DFT results

SrZnOS (P63mc) by r²SCAN → VB-edge O(p) orbital fraction 28 %